Simulation summary

## ordered W0.25Mo0.75 (space group Cmmm, No. 65)
r2SCAN results
volume: 15.7 Å³/atom